Simulation summary

Q: What does the study of a defect in DD-RSH-CAM (with r2SCAN+rVV10's lattice and size correction) give for the point defect Sn_{Ca} in calcium tin oxide CaSn2O3 (Pnma)?
A: The donor level below the CBM (DD-RSH-CAM) is 1.19 eV and the deepest defect level from the nearest band edge (DD-RSH-CAM) is 1.19 eV.

Q: What does a hydrogen-like model (on r2SCAN+rVV10's band mass) give for the point defect Cu_{i} in Al2SbAs (P-4m2) (remark: a hydrogen-like estimate)?
A: The donor level below the CBM (DD-RSH-CAM) is 0.02 eV and the deepest defect level from the nearest band edge (DD-RSH-CAM) is 0.02 eV.